First-principles data

## Sr-Pd-Pt-In compound SrPdPtIn [R3m, No. 160]
DFT (r2SCAN) results
quadrupole coupling size (Pd): 130 MHz
highest NQR line (Pd): 39.0 MHz
field gradient Vzz (In): 21.5 ×10²¹ V/m²
field gradient's asymmetry (In): 0.00
quadrupole coupling size (In): 402 MHz
highest NQR line (In): 66.9 MHz

## potassium cerium copper fluoride KCeCu₂F₈ [I422, No. 97]
r2SCAN+U results
quadrupole coupling size (Cu): 64.0 MHz
highest NQR line (Cu): 32.0 MHz
field gradient Vzz (F): 9.08 ×10²¹ V/m²
field gradient's asymmetry (F): 0.28

## CaMg2Al9 [R-3m]
DFT (r2SCAN) results
quadrupole coupling size (Mg): 0.421 MHz
highest NQR line (Mg): 0.126 MHz

## strontium lanthanum gold telluride SrLaAuTe₃ [Cmcm, No. 63]
r2SCAN+rVV10 results
quadrupole coupling size (La): 11.3 MHz
highest NQR line (La): 2.25 MHz

## MnSc6O12 [R-3]
r2SCAN+U results
quadrupole coupling size (Sc): 9.10 MHz
highest NQR line (Sc): 1.92 MHz

## MnNiIr2 [P4/mmm]
DFT (r2SCAN) results
quadrupole coupling size (Ni): 5.34 MHz
highest NQR line (Ni): 2.67 MHz

## Mo-Cr-Ga compound MoCr₂Ga [P4₂/mmc, No. 131]
DFT (r2SCAN) results
quadrupole coupling size (Cr): 10.6 MHz
highest NQR line (Cr): 5.93 MHz
field gradient Vzz (Ga): -3.64 ×10²¹ V/m²
field gradient's asymmetry (Ga): 0.12
quadrupole coupling size (Ga): 15.1 MHz
highest NQR line (Ga): 7.54 MHz

## LaTc₂Si₂B [P4/mmm, No. 123]
DFT (r2SCAN) results
quadrupole coupling size (B): 1.45 MHz
highest NQR line (B): 0.727 MHz

## SrCuScSe3 [Pnma]
DFT (r2SCAN) results
quadrupole coupling size (Cu): 5.70 MHz
highest NQR line (Cu): 2.85 MHz
field gradient Vzz (Sc): -1.34 ×10²¹ V/m²
field gradient's asymmetry (Sc): 0.33
quadrupole coupling size (Sc): 7.11 MHz
highest NQR line (Sc): 1.51 MHz

## CsSc(HPO4)2 [P21/c]
DFT (r2SCAN) results
quadrupole coupling size (Sc): 6.09 MHz
highest NQR line (Sc): 1.18 MHz

## Pd-Zn-In-Ga compound PdZnInGa [I4mm, No. 107]
DFT (r2SCAN) results
quadrupole coupling size (Zn): 0.307 MHz
highest NQR line (Zn): 0.092 MHz
field gradient Vzz (In): -7.35 ×10²¹ V/m²
field gradient's asymmetry (In): 0.00
quadrupole coupling size (In): 137 MHz
highest NQR line (In): 22.9 MHz

## vanadium molybdenum boride VMo₅B₄ [P4/m, No. 83]
DFT (r2SCAN) results
quadrupole coupling size (B): 0.223 MHz
highest NQR line (B): 0.128 MHz

## La-Pd-Zn-Ga compound La₂PdZn₃Ga₄ [P4̄m2, No. 115]
DFT (r2SCAN) results
quadrupole coupling size (Pd): 20.6 MHz
highest NQR line (Pd): 6.18 MHz

## C13H15F3N2OS [P21]
r2SCAN+rVV10 results
quadrupole coupling size (S): 35.5 MHz
highest NQR line (S): 18.6 MHz

## Ca-Mg-Ag compound CaMg₃Ag₂ [P6/mmm, No. 191]
DFT (r2SCAN) results
quadrupole coupling size (Mg): 7.72 MHz
highest NQR line (Mg): 2.29 MHz
field gradient Vzz (Ag): -1.63 ×10²¹ V/m²
field gradient's asymmetry (Ag): 0.00

## FrNiTiOF₅ [Imma, No. 74]
r2SCAN+U results
quadrupole coupling size (O): 0.106 MHz
highest NQR line (O): 0.032 MHz

## CuVO(SeO3)2 [P21/c]
r2SCAN+rVV10 results
quadrupole coupling size (V): 3.04 MHz
highest NQR line (V): 0.649 MHz

## Sc₃BBi [Cmmm, No. 65]
DFT (r2SCAN) results
quadrupole coupling size (Bi): 39.4 MHz
highest NQR line (Bi): 6.43 MHz

## ScCu9Ga2 [R-3m]
DFT (r2SCAN) results
quadrupole coupling size (Ga): 4.48 MHz
highest NQR line (Ga): 2.24 MHz

## TiPd2Pt [Cmcm]
DFT (r2SCAN) results
quadrupole coupling size (Pd): 82.6 MHz
highest NQR line (Pd): 24.7 MHz

## HfNiIrZn [I-4m2]
DFT (r2SCAN) results
quadrupole coupling size (Ni): 2.47 MHz
highest NQR line (Ni): 1.24 MHz
field gradient Vzz (Zn): -0.50 ×10²¹ V/m²
field gradient's asymmetry (Zn): 0.00
quadrupole coupling size (Zn): 1.48 MHz
highest NQR line (Zn): 0.445 MHz

## CaMgF4 [P4/nbm]
DFT (r2SCAN) results
quadrupole coupling size (Mg): 6.40 MHz
highest NQR line (Mg): 1.92 MHz
field gradient Vzz (F): 2.11 ×10²¹ V/m²
field gradient's asymmetry (F): 0.73

## manganese tantalum selenide Mn₂TaSe₆ [C2/m, No. 12]
r2SCAN+rVV10 results
quadrupole coupling size (Ta): 1190 MHz
highest NQR line (Ta): 251 MHz

## C₃HClS₃ [P2₁/c, No. 14]
r2SCAN+rVV10 results
quadrupole coupling size (Cl): 74.9 MHz
highest NQR line (Cl): 37.5 MHz